RhVTe4 (Cm); r2SCAN+rVV10; net magnetization 0.0 μB per atom
BaCaBeSb2 (Cmc2_1, #36), -1.6% biaxial strain in the (100) plane; HISS; computed E_gap 0.7 eV
SrIn2PbCl6 (R3), on the lattice of CaIn2PbCl6; DFT-PBEsol (remark: without LO-TO splitting); highest-frequency Γ mode without LO–TO splitting 245 cm^-1
CsRbWSe4 (P2_1/m, #11); r2SCAN+rVV10; E_above_hull 3 meV per atom; atomisation energy per atom 3.98 eV/atom; calculated density 4.92 g cm⁻³; DFT+SOC formation energy -1.002 eV/atom
Rb2CdF4 (I4/mmm), -0.8% biaxial strain in the (001) plane; DFT-r2SCAN; softest optical mode frequency at q = 0 (negative if unstable) 60.47 cm^-1; average high-frequency dielectric constant 2.164; n_∞ (orientational average) 1.471; n_e − n_o -0.003
C4H14B5NO11 (P-1); r2SCAN+rVV10; computed E_gap 5.7 eV
CuSO4 (P2_1/m, #11); r2SCAN+U+rVV10; d_NN(S–O) 1.45 angstrom; d_NN(Cu–O) 1.98 angstrom
ε-FeSi-type NiSi, W_Si defect, 1 in 16; DFT-r2SCAN; DOS within ~0.4 eV of E_F 0.391 states/eV per atom
Ta2Ni3Ga (P6_3/mmc, #194); DFT-r2SCAN; elastic stiffness constant C11 343 GPa; elastic stiffness constant C12 136 GPa; elastic stiffness constant C13 165 GPa; elastic stiffness constant C33 366 GPa; elastic stiffness constant C44 89.4 GPa
Cs2Cd2Te2S (C2/m, #12); r2SCAN+rVV10; enthalpy of formation -1.0 eV/atom
BaCe(AsO4)2 (P-3); DFT-r2SCAN; enthalpy of formation -2.3 eV/atom
Tl2CeO2F2 (I4/mmm, #139); DFT-r2SCAN; energy separation ΔE to the next valence band 0.00 eV
SnSeS (P6_3mc, #186), at 300 K; r2SCAN+rVV10; κ_L along a 11 W m-1 K-1; κ_lat (b axis) 11 W m-1 K-1; κ_L,c 1.6 W m-1 K-1
CoTi3Sn2(PO4)6 (P1, #1); r2SCAN+U and HSE06; maximum squared thickness-shear coupling factor 1.4 %; largest thin-film piezoelectric coefficient e_31,f 0.25 C/m2; largest energy harvesting figure of merit e_31,f²/ε 0.55 GPa
Sr2(CN2)F2 (P-3m1, #164), electrons; HSE06+SOC; thermopower at 900 K for a doping level of 1e+18 cm⁻³ -578 uV/K; thermopower at 900 K for a doping level of 1e+19 cm⁻³ -381 uV/K; thermopower at 900 K for a doping level of 1e+20 cm⁻³ -193 uV/K; thermopower at 900 K for a doping level of 1e+21 cm⁻³ -56 uV/K
MnInO3 (P63cm); a learned potential, on slabs that it relaxed and DFT didn't; area-weighted surface energy of the Wulff shape (MLIP-relaxed slabs, no DFT relaxation) 1.31 J m-2; area fraction of the dominant facet family in the Wulff shape (MLIP-relaxed slabs, no DFT relaxation) 58 %; flatness of the Wulff construction from slabs optimized with a machine-learned interatomic potential and not with DFT 1; Wulff shape elongation (MLIP-relaxed slabs, no DFT relaxation) 1.58; ECS sphericity from MLFF-relaxed slabs without DFT relaxation 0.91